Simulation summary

## Ca4Pu3TiN8 in R-3m
DFT (r2SCAN) results
energy above hull: 49 meV/atom
cohesive energy: 5.26 eV/atom
states at Fermi level: 0.08 per eV per atom
unenhanced Sommerfeld coefficient: 3.2 mJ/(mol K²)
density: 7.71 g/cm³
formation energy with spin-orbit coupling: -1.470 eV/atom

## Th₂OsPt₃Si₄ in P4̄m2
DFT (r2SCAN) results
energy above hull: 0.0 meV/atom
cohesive energy: 6.69 eV/atom
states at Fermi level: 0.30 per eV per atom
unenhanced Sommerfeld coefficient: 7.0 mJ/(mol K²)
density: 12.73 g/cm³
formation energy with spin-orbit coupling: -1.112 eV/atom

## TiRhPdGe in I4̄m2
DFT (r2SCAN) results
energy above hull: 78 meV/atom
cohesive energy: 5.20 eV/atom
states at Fermi level: 0.66 per eV per atom
unenhanced Sommerfeld coefficient: 6.24 mJ/(mol K²)
density: 9.47 g/cm³

## Ba₅Pd₃ in C2/m
DFT (r2SCAN) results
energy above hull: 48 meV/atom
cohesive energy: 3.25 eV/atom
states at Fermi level: 0.62 per eV per atom
unenhanced Sommerfeld coefficient: 11.76 mJ/(mol K²)
density: 5.67 g/cm³

## Fe₂Sb₃Se in Pm
DFT (r2SCAN) results
energy above hull: 121 meV/atom
cohesive energy: 3.26 eV/atom
states at Fermi level: 0.37 per eV per atom
unenhanced Sommerfeld coefficient: 5.22 mJ/(mol K²)
density: 7.65 g/cm³
formation energy with spin-orbit coupling: -0.014 eV/atom

## Zr3VTe8 in C2/m
r²SCAN+rVV10 results
energy above hull: 63 meV/atom
cohesive energy: 4.44 eV/atom
states at Fermi level: 0.43 per eV per atom
unenhanced Sommerfeld coefficient: 12.1 mJ/(mol K²)
density: 6.05 g/cm³
formation energy with spin-orbit coupling: -0.866 eV/atom

## CaInSn4 in Cmmm
DFT (r2SCAN) results
energy above hull: 172 meV/atom
cohesive energy: 3.03 eV/atom
states at Fermi level: 0.49 per eV per atom
unenhanced Sommerfeld coefficient: 6.84 mJ/(mol K²)
density: 6.38 g/cm³
formation energy with spin-orbit coupling: -0.112 eV/atom

## Ba₃In₃Ga in C2/m
DFT (r2SCAN) results
energy above hull: 35 meV/atom
cohesive energy: 2.87 eV/atom
states at Fermi level: 0.49 per eV per atom
unenhanced Sommerfeld coefficient: 8.12 mJ/(mol K²)
density: 5.39 g/cm³

## NbPtSi in P6̄2m
DFT (r2SCAN) results
energy above hull: 50 meV/atom
cohesive energy: 6.40 eV/atom
states at Fermi level: 0.59 per eV per atom
unenhanced Sommerfeld coefficient: 4.17 mJ/(mol K²)
density: 11.49 g/cm³
formation energy with spin-orbit coupling: -0.804 eV/atom

## VAs in Cmcm
DFT (r2SCAN) results
energy above hull: 128 meV/atom
cohesive energy: 4.30 eV/atom
states at Fermi level: 0.54 per eV per atom
unenhanced Sommerfeld coefficient: 2.56 mJ/(mol K²)
density: 7.05 g/cm³
experiment: VAs (Pnma): density = 6.28 g/cm³

## Er₆Co₃₀P₁₉ in P6̄
DFT (r2SCAN) results
energy above hull: 7 meV/atom
states at Fermi level: 0.34 per eV per atom
unenhanced Sommerfeld coefficient: 44.0 mJ/(mol K²)
density: 8.58 g/cm³
net moment without 4f moments: 8.81 μB per formula unit

## Ca₂Rh₄InGa₃ in P4̄m2
DFT (r2SCAN) results
energy above hull: 30 meV/atom
cohesive energy: 4.38 eV/atom
states at Fermi level: 0.35 per eV per atom
unenhanced Sommerfeld coefficient: 8.4 mJ/(mol K²)
density: 7.19 g/cm³

## Zr₆AgO in P1̄
DFT (r2SCAN) results
energy above hull: 109 meV/atom
cohesive energy: 5.67 eV/atom
states at Fermi level: 0.85 per eV per atom
unenhanced Sommerfeld coefficient: 16.00 mJ/(mol K²)
density: 6.98 g/cm³

## SrPd₂B₂C in I4/mmm
DFT (r2SCAN) results
energy above hull: 49 meV/atom
cohesive energy: 5.43 eV/atom
states at Fermi level: 0.25 per eV per atom
unenhanced Sommerfeld coefficient: 3.54 mJ/(mol K²)
density: 6.89 g/cm³

## BaSr₂Pt₇B₂ in R3̄m
DFT (r2SCAN) results
energy above hull: 46 meV/atom
cohesive energy: 5.61 eV/atom
states at Fermi level: 0.21 per eV per atom
unenhanced Sommerfeld coefficient: 6.0 mJ/(mol K²)
density: 13.2 g/cm³
formation energy with spin-orbit coupling: -0.757 eV/atom

## HfBeSi in P63/mmc
DFT (r2SCAN) results
energy above hull: 0.0 meV/atom
cohesive energy: 5.63 eV/atom
states at Fermi level: 0.12 per eV per atom
unenhanced Sommerfeld coefficient: 0.84 mJ/(mol K²)
density: 8.52 g/cm³
formation energy with spin-orbit coupling: -0.684 eV/atom